compound  space group  functional  result
orthorhombic La3Pd6Sn5  Pmmn, no. 59  r²SCAN  electrons per atom (filled shells, Sn 5s) 1.4; band centre from the Fermi level (filled shells, Sn 5s) -7.51 eV; electrons per atom (filled shells, Sn 5p) 2.7; band centre from the Fermi level (filled shells, Sn 5p) -2.66 eV
orthorhombic Ca3Ge2Pt2  Pbcm, no. 57  r²SCAN  electrons per atom (filled shells, Pt 5d) 9.2; band centre from the Fermi level (filled shells, Pt 5d) -3.71 eV; electrons per atom (filled shells, Ge 4s) 1.6; band centre from the Fermi level (filled shells, Ge 4s) -8.83 eV; electrons per atom (filled shells, Ge 4p) 3.7; band centre from the Fermi level (filled shells, Ge 4p) -2.75 eV
orthorhombic In4NiRhSr2  Amm2, no. 38  r²SCAN  electrons per atom (filled shells, In 5p) 2.4; band centre from the Fermi level (filled shells, In 5p) -2.48 eV
hexagonal C2SbTi3  P63/mmc, no. 194  r²SCAN  electrons per atom (filled shells, Ti 3d) 2.8; band centre from the Fermi level (filled shells, Ti 3d) -3.00 eV; electrons per atom (filled shells, C 2p) 3.4; band centre from the Fermi level (filled shells, C 2p) -3.59 eV; electrons per atom (filled shells, Sb 5s) 1.6; band centre from the Fermi level (filled shells, Sb 5s) -10.32 eV
monoclinic Se6SnSr5  C2/m, no. 12  r²SCAN+rVV10  electrons per atom (filled shells, Sn 5s) 1.9; band centre from the valence band top (filled shells, Sn 5s) -5.07 eV; electrons per atom (filled shells, Sn 5p) 1.7; electrons per atom (filled shells, Se 4p) 5.3; band centre from the valence band top (filled shells, Se 4p) -1.72 eV
orthorhombic Ag10Pd2Sr  Fmmm, no. 69  r²SCAN  electrons per atom (filled shells, Pd 4d) 9.5; band centre from the Fermi level (filled shells, Pd 4d) -2.37 eV; electrons per atom (filled shells, Ag 4d) 9.9; band centre from the Fermi level (filled shells, Ag 4d) -4.71 eV
orthorhombic CuF5PdTl  Imma, no. 74  r²SCAN+U  electrons per atom (filled shells, Tl 6s) 1.9; band centre from the valence band top (filled shells, Tl 6s) -3.61 eV; electrons per atom (filled shells, Tl 6p) 0.4; band centre from the valence band top (filled shells, Tl 6p) -5.07 eV; electrons per atom (filled shells, Cu 3d) 9.1; band centre from the valence band top (filled shells, Cu 3d) -4.96 eV
monoclinic In5La4Zn3  Pm, no. 6  r²SCAN  electrons per atom (filled shells, In 5s) 1.2; band centre from the Fermi level (filled shells, In 5s) -5.91 eV; electrons per atom (filled shells, In 5p) 2.4; band centre from the Fermi level (filled shells, In 5p) -2.12 eV